NaNO2 (space group Imm2) by r2SCAN meta-GGA → unit cell volume (Z = 2) 103.7 Å³
ordered Mg0.5Zn0.5Sc2O4 (space group R3m, no. 160) by r2SCAN meta-GGA → unit cell volume (hexagonal axes) 495.7 Å³, number of atoms in the cell 42, volume per atom 11.80 Å³
C2N2Se3 (space group Pnma, no. 62) by r²SCAN+D3(BJ) → unit cell volume (Z = 4) 590.0 Å³
Ba4Ru4AsP3 (space group I4mm) by HSE06 hybrid DFT → cell volume 661.7 Å³, number of formula units Z 2
Hf2Ni2Si3 (space group Cmcm, no. 63) by r2SCAN meta-GGA → unit cell volume 401.0 Å³, number of atoms in the cell 28
Hg3Te2Cl2 (space group I213) by r2SCAN meta-GGA → cell volume (28 atoms) 846.4 Å³, volume per atom 30.23 Å³
ordered KTa0.5Nb0.5O3 (space group Fm-3m, no. 225) by SevenNet-0 (machine-learned potential) → unit cell volume (40 atoms) 528.9 Å³
LiRuBr6 (space group R-3) by r2SCAN meta-GGA (remark: not the ground state) → unit cell volume (hexagonal axes, Z = 3) 644.1 Å³, volume per atom 26.84 Å³
Ta3GaN (space group Cmcm, no. 63) by r2SCAN meta-GGA → volume of the unit cell 285.2 Å³, number of formula units Z 4, volume per atom 14.26 Å³
Sr6Fe5O15 (space group P1, no. 1) by r²SCAN+U → unit cell volume (26 atoms) 346.1 Å³, volume per atom 13.31 Å³
C12H24N3O12Tb (space group R3) by r²SCAN+rVV10 → volume of the conventional unit cell (hexagonal axes, Z = 3) 1304 Å³, volume per atom 8.360 Å³
NaCuZrO3 (space group Cmcm, no. 63) by SevenNet-0 (machine-learned potential) → cell volume 351.6 Å³, number of formula units Z 4